{"formula": "Au2NOTi6", "sg": "Fm-3m", "case": "197Au Mössbauer spectrum", "xc": "r2SCAN meta-GGA", "Mössbauer quadrupole splitting of gold [mm/s]": 0.00}